Simulation summary

ScSn2 (I41/amd) by r2SCAN → 50 K vibrational entropy 16.2 J/(mol K), 100 K vibrational entropy 46.8 J/(mol K), 200 K vibrational entropy 90.9 J/(mol K), 298 K vibrational entropy 119.1 J/(mol K), 600 K vibrational entropy 170.4 J/(mol K), 1000 K vibrational entropy 208.5 J/(mol K)
Nd2TeS2 (P-3m1) by r²SCAN+rVV10 → 50 K vibrational entropy 27.0 J/(mol K), 100 K vibrational entropy 71.5 J/(mol K), 200 K vibrational entropy 139.5 J/(mol K), 298 K vibrational entropy 185.0 J/(mol K), 600 K vibrational entropy 269.5 J/(mol K), 1000 K vibrational entropy 332.5 J/(mol K)
tetragonal Co8Ir (I4/mmm) by r2SCAN → 50 K vibrational entropy 13.5 J/(mol K), 100 K vibrational entropy 67.5 J/(mol K), 200 K vibrational entropy 178.2 J/(mol K), 298 K vibrational entropy 258.3 J/(mol K), 600 K vibrational entropy 408.6 J/(mol K), 1000 K vibrational entropy 522.0 J/(mol K)
trigonal CdAlIO6 (P-31c) by r2SCAN → 50 K vibrational entropy 9.9 J/(mol K), 100 K vibrational entropy 36.0 J/(mol K), 200 K vibrational entropy 94.5 J/(mol K), 298 K vibrational entropy 150.3 J/(mol K), 600 K vibrational entropy 278.1 J/(mol K), 1000 K vibrational entropy 386.1 J/(mol K)